First-principles data

VNiGe [Pnma] | GGA-PBE | unit cell volume (12 atoms) 157.2 Å³
Ba2NiSi3 [P-62m] | r²SCAN | unit cell volume 439.4 Å³ | number of formula units Z 3
GdAlO2 [P-3] | r²SCAN | unit cell volume 608.2 Å³ | number of atoms in the cell 48
MoCu3 [Fm-3m] | PET-OMAD-S (machine-learned potential) | unit cell volume (Z = 4) 198.9 Å³
Mo2NbSb [P4_2/mmc] | PET-MAD-S 1.6 (machine-learned potential) | unit cell volume (Z = 2) 136.9 Å³ | volume per atom 17.12 Å³
Ta6FeP2 [P-62m] | HSE | unit cell volume 139.6 Å³ | number of formula units Z 1 | volume per atom 15.51 Å³
Al2PAs [P3m1] | PET-OMat-S (machine-learned potential) | unit cell volume 88.64 Å³ | number of formula units Z 1 | volume per atom 22.16 Å³
La2PtAu [R3m] | LAK | unit cell volume (hexagonal axes) 370.5 Å³ | number of atoms in the cell 12
NbRhGe [F-43m] | r²SCAN | unit cell volume 209.5 Å³ | number of formula units Z 4 | volume per atom 17.46 Å³
LuVSi [P-62m] | r²SCAN | unit cell volume 165.2 Å³ | number of atoms in the cell 9
Fe2PtNi [P4/mmm] | SevenNet-l3i5 (machine-learned potential) | unit cell volume 50.41 Å³ | number of formula units Z 1
HoZrS2 [P63/mmc] | GGA-PBE | unit cell volume 155.0 Å³ | number of atoms in the cell 8 | volume per atom 19.38 Å³